- HfTi2Rh3 (#123): r2SCAN elastic constant (C11) 251 GPa, elastic constant (C12) 173 GPa, elastic constant (C13) 155 GPa, elastic constant (C33) 328 GPa, elastic constant (C44) 51.2 GPa, elastic constant (C66) 53.4 GPa
- BaAu2SnSeS3 (#1): r2SCAN+rVV10 elastic constant (C24) 8.0 GPa, elastic constant (C25) 0.4 GPa, elastic constant (C26) -4.1 GPa, elastic constant (C34) 4.6 GPa, elastic constant (C35) -5.4 GPa, elastic constant (C36) 2.1 GPa
- YScNi2Sb2 (#6): r2SCAN elastic constant (C46) -0.2 GPa
- HgAs2 (#12): r2SCAN+rVV10 (remark: elastically unstable) elastic constant (C46) -2.7 GPa
- Y3ScPd4 (Pmmm): r2SCAN elastic constant (C44) 42.0 GPa, elastic constant (C55) 30.6 GPa, elastic constant (C66) 33.9 GPa
- Mn2RuSn (#119): r2SCAN elastic constant (C11) 195 GPa, elastic constant (C12) 114 GPa, elastic constant (C13) 99.0 GPa, elastic constant (C33) 201 GPa, elastic constant (C44) 93.2 GPa, elastic constant (C66) 101 GPa
- AgP15 (P-1): r2SCAN+rVV10 elastic constant (C11) 50.1 GPa, elastic constant (C12) 34.7 GPa, elastic constant (C13) 10.5 GPa, elastic constant (C22) 137 GPa, elastic constant (C23) 17.9 GPa, elastic constant (C33) 37.2 GPa
- Sc3Pt4Ge4 (#71): r2SCAN elastic constant (C44) 56.5 GPa, elastic constant (C55) 52.5 GPa, elastic constant (C66) 66.4 GPa